DFT results

r²SCAN predicts that N3TiW (P2/m, #10) has a unit-cell volume (Z = 4) of 203.8 Å³ and a volume per atom of 10.19 Å³.

r²SCAN gives GaHfO2(BO3) (Cc) a unit cell volume of 683.5 Å³, a number of atoms in the cell of 64 and a volume per atom of 10.68 Å³.

Stillinger-Weber (force field) gives HgTe2Zn (P3m1, #156) a unit cell volume (20 atoms) of 617.8 Å³ and a volume per atom of 30.89 Å³.

GGA-PBEsol gives FeNi6Al (P4/mmm) a volume of the conventional unit cell of 85.90 Å³, a number of formula units Z of 1 and a volume per atom of 10.74 Å³.